Calculated properties

Calculations on the (30-1) surface of LaY3Se6 (P21/m) (ending in Se over 2 Se, from the bulk band edges) with r²SCAN+rVV10 yield a surface ionization energy of 6.0 eV.
With hybrid DFT (HSE06), we obtain for the (110) surface of CdZnSn2As4 (I-4) (ending in ZnSnAs2 over As, from the bulk band edges) a surface ionization energy of 5.2 eV.
Calculations on the (0001) surface of rhombohedral Ag3Rb3P2 (R-3m) with r²SCAN+rVV10 yield a surface ionization energy of 2.3 eV.
With DFT (r2SCAN), we obtain for the (1 0 0) surface of triclinic Ga4Ba3O9 (P-1) (O termination above Ba, Ba, O and O, from the bulk band edges) a surface ionization energy of 5.0 eV.